| crystal | symmetry | method | result |
|---|---|---|---|
| K2MnCr2Te6 | C2/m | r²SCAN+rVV10 | electrons per atom (filled shells, K 3p) 6.0; band centre from the Fermi level (filled shells, K 3p) -14.94 eV; electrons per atom (filled shells, Mn 3d) 5.5; band centre from the Fermi level (filled shells, Mn 3d) -3.80 eV; electrons per atom (filled shells, Cr 3d) 4.8; band centre from the Fermi level (filled shells, Cr 3d) -2.38 eV |
| Fe3Pd2 | P4/mmm | r2SCAN | electrons per atom (filled shells, Fe 3d) 6.6; band centre from the Fermi level (filled shells, Fe 3d) -3.11 eV; electrons per atom (filled shells, Pd 4d) 9.3; band centre from the Fermi level (filled shells, Pd 4d) -3.55 eV |
| TiVMoGa | F-43m | r2SCAN | electrons per atom (filled shells, Ga 4s) 1.1; band centre from the Fermi level (filled shells, Ga 4s) -7.55 eV; electrons per atom (filled shells, Ga 4p) 2.6; band centre from the Fermi level (filled shells, Ga 4p) -3.13 eV |
| La4FeGa3O12 | P-1 | r²SCAN+U | electrons per atom (filled shells, La 5d) 1.1; band centre from the valence band top (filled shells, La 5d) -2.73 eV; electrons per atom (filled shells, La 4f) 0.2; band centre from the valence band top (filled shells, La 4f) -1.90 eV; electrons per atom (filled shells, Fe 3d) 5.6; band centre from the valence band top (filled shells, Fe 3d) -5.53 eV |
| MgVRu2 | P4/mmm | r2SCAN | electrons per atom (filled shells, V 3d) 3.7; band centre from the Fermi level (filled shells, V 3d) -2.50 eV; electrons per atom (filled shells, Ru 4d) 7.6; band centre from the Fermi level (filled shells, Ru 4d) -2.29 eV |
| Ti3GaO | Cmcm | r2SCAN | electrons per atom (filled shells, Ti 3d) 2.8; band centre from the Fermi level (filled shells, Ti 3d) -1.84 eV; electrons per atom (filled shells, Ga 4s) 1.2; band centre from the Fermi level (filled shells, Ga 4s) -7.09 eV; electrons per atom (filled shells, Ga 4p) 2.6; band centre from the Fermi level (filled shells, Ga 4p) -2.65 eV |
| SrHf2Pt2 | I4/mmm | r2SCAN | electrons per atom (filled shells, Hf 5d) 3.1; band centre from the Fermi level (filled shells, Hf 5d) -2.62 eV; electrons per atom (filled shells, Pt 5d) 8.9; band centre from the Fermi level (filled shells, Pt 5d) -4.34 eV |
| Y2TiRh4P3 | P-4m2 | r2SCAN | electrons per atom (filled shells, Y 4d) 2.1; band centre from the Fermi level (filled shells, Y 4d) -2.92 eV; electrons per atom (filled shells, Ti 3d) 2.9; band centre from the Fermi level (filled shells, Ti 3d) -2.39 eV; electrons per atom (filled shells, Rh 4d) 8.3; band centre from the Fermi level (filled shells, Rh 4d) -3.35 eV |
| Pd9SnBi2 | P4/mmm | r2SCAN | electrons per atom (filled shells, Pd 4d) 9.3; band centre from the Fermi level (filled shells, Pd 4d) -3.02 eV; electrons per atom (filled shells, Sn 5s) 1.4; band centre from the Fermi level (filled shells, Sn 5s) -8.05 eV; electrons per atom (filled shells, Sn 5p) 2.4; band centre from the Fermi level (filled shells, Sn 5p) -4.60 eV |
| Sr3La2Ge4 | P21/c | r2SCAN | electrons per atom (filled shells, Ge 4p) 3.4; band centre from the valence band top (filled shells, Ge 4p) -1.54 eV |
| Ag7Au2 | P-62m | r2SCAN | electrons per atom (filled shells, Ag 4d) 9.9; band centre from the Fermi level (filled shells, Ag 4d) -4.66 eV; electrons per atom (filled shells, Au 5d) 9.8; band centre from the Fermi level (filled shells, Au 5d) -4.33 eV |
| Rb4NpPu3O12 | I4/mmm | r²SCAN+U | electrons per atom (filled shells, Rb 4p) 5.9; band centre from the valence band top (filled shells, Rb 4p) -9.07 eV; electrons per atom (filled shells, Np 6d) 1.7; band centre from the valence band top (filled shells, Np 6d) -3.20 eV; electrons per atom (filled shells, Np 5f) 3.5; band centre from the valence band top (filled shells, Np 5f) -1.68 eV |
| ScPtAlSi | Cmc21 | r2SCAN | electrons per atom (filled shells, Si 3p) 3.0; band centre from the Fermi level (filled shells, Si 3p) -4.48 eV |
| La2Pd3P | Fmmm | r2SCAN | electrons per atom (filled shells, La 5d) 1.9; band centre from the Fermi level (filled shells, La 5d) -2.60 eV; electrons per atom (filled shells, La 4f) 0.2; band centre from the Fermi level (filled shells, La 4f) -2.06 eV; electrons per atom (filled shells, Pd 4d) 9.3; band centre from the Fermi level (filled shells, Pd 4d) -3.14 eV |
| TlNpBr5 | C2/c | r²SCAN+U | electrons per atom (filled shells, Tl 6s) 2.0; band centre from the valence band top (filled shells, Tl 6s) -3.48 eV; electrons per atom (filled shells, Tl 6p) 0.7; electrons per atom (filled shells, Np 6d) 2.2; electrons per atom (filled shells, Np 5f) 3.8; band centre from the valence band top (filled shells, Np 5f) -1.33 eV |
| Cs2AlP3O10 | P21/c | r2SCAN | electrons per atom (filled shells, O 2p) 5.1; band centre from the valence band top (filled shells, O 2p) -3.15 eV |
| Hf2NbRh | P4/mmm | r2SCAN | electrons per atom (filled shells, Hf 5d) 2.9; band centre from the Fermi level (filled shells, Hf 5d) -2.15 eV; electrons per atom (filled shells, Nb 4d) 4.3; band centre from the Fermi level (filled shells, Nb 4d) -1.56 eV; electrons per atom (filled shells, Rh 4d) 8.3; band centre from the Fermi level (filled shells, Rh 4d) -3.11 eV |
| HfZrTi2N4 | P2/m | r2SCAN | electrons per atom (filled shells, N 2p) 4.2; band centre from the Fermi level (filled shells, N 2p) -5.51 eV |
| CaWF5 | P21/c | r²SCAN+U | electrons per atom (filled shells, W 5d) 3.8; band centre from the valence band top (filled shells, W 5d) -2.66 eV; electrons per atom (filled shells, F 2p) 5.7; band centre from the valence band top (filled shells, F 2p) -5.24 eV |
| Ti2TaPtN | P4/mmm | r2SCAN | electrons per atom (filled shells, Ti 3d) 2.8; band centre from the Fermi level (filled shells, Ti 3d) -2.30 eV; electrons per atom (filled shells, Ta 5d) 3.8; band centre from the Fermi level (filled shells, Ta 5d) -3.00 eV; electrons per atom (filled shells, Pt 5d) 8.8; band centre from the Fermi level (filled shells, Pt 5d) -3.89 eV |
| Ba2PuSbO6 | C2/m | r²SCAN+U | electrons per atom (filled shells, Sb 5s) 0.7; band centre from the valence band top (filled shells, Sb 5s) -9.45 eV; electrons per atom (filled shells, Sb 5p) 1.1; band centre from the valence band top (filled shells, Sb 5p) -6.28 eV; electrons per atom (filled shells, O 2p) 5.0; band centre from the valence band top (filled shells, O 2p) -3.99 eV |
| Zr5C3N2 | R-3m | r2SCAN | electrons per atom (filled shells, Zr 4d) 2.6; band centre from the Fermi level (filled shells, Zr 4d) -3.82 eV; electrons per atom (filled shells, C 2p) 3.3; band centre from the Fermi level (filled shells, C 2p) -3.21 eV; electrons per atom (filled shells, N 2p) 4.2; band centre from the Fermi level (filled shells, N 2p) -4.64 eV |
| SrPdSbO6 | P312 | r2SCAN | electrons per atom (filled shells, O 2p) 4.9; band centre from the Fermi level (filled shells, O 2p) -2.40 eV |
| K3Na2CuF9 | P21/m | r2SCAN | electrons per atom (filled shells, K 3p) 6.0; band centre from the Fermi level (filled shells, K 3p) -10.09 eV; electrons per atom (filled shells, Cu 3d) 8.7; band centre from the Fermi level (filled shells, Cu 3d) -3.23 eV; electrons per atom (filled shells, F 2p) 5.7; band centre from the Fermi level (filled shells, F 2p) -1.70 eV |